Calculated properties

crystal	space group	theory	remark	result
NaCl-type RbBr	-	optB88-vdW	-	conventional cell volume 323.2 Å³; number of formula units Z 4
ScNi2Si2	I4/mmm	SCAN	-	conventional cell volume (Z = 2) 135.6 Å³
NbO (niobium oxide)	Pm-3m	AM05	-	conventional cell volume 73.73 Å³; number of formula units Z 3
NaBi	P4/mmm	DFT (PBEsol)	-	conventional cell volume (Z = 1) 55.54 Å³
S	C2221	r2SCAN+D3(BJ)	doubtful: it relaxed to a cell whose proportions differ from the given one's by over 8%	conventional cell volume (8 atoms) 197.3 Å³
Ta2Ti3CN4	P-6m2	BEEF-vdW	doubtful	conventional cell volume (Z = 1) 105.0 Å³; volume per atom 10.50 Å³
Ni-Ag-Al compound Ni3AgAl4	Im-3m	HSE06 hybrid DFT	-	conventional cell volume (16 atoms) 205.8 Å³
InAl4AsSb4	Imm2	r2SCAN meta-GGA	-	conventional cell volume 583.8 Å³; number of formula units Z 2
MgGeO2	I4mm	rev-vdW-DF2	-	conventional cell volume 119.8 Å³; number of formula units Z 2; volume per atom 14.98 Å³
GaScGe2O7	C2	r2SCAN meta-GGA	-	conventional cell volume 257.7 Å³; number of atoms in the cell 22
In5AlAs6 (indium aluminum arsenide)	Pmm2	DFT (PBEsol)	-	conventional cell volume 326.6 Å³; number of formula units Z 1
TaNbC	P3m1	MACE-MPA-0 (machine-learned potential)	-	conventional cell volume (Z = 1) 41.70 Å³
AgSe2Br6	P-1	r2SCAN+rVV10	-	conventional cell volume 272.2 Å³; number of atoms in the cell 9
Ac2TeSF2	P-3m1	r2SCAN meta-GGA	-	conventional cell volume 143.8 Å³; number of formula units Z 1
ZnO (zinc oxide)	P63mc	rigid-ion Morse (force field)	-	conventional cell volume 139.8 Å³; number of atoms in the cell 12
MgCd5Se6	C222	r2SCAN meta-GGA	-	conventional cell volume 682.3 Å³; number of formula units Z 2; volume per atom 28.43 Å³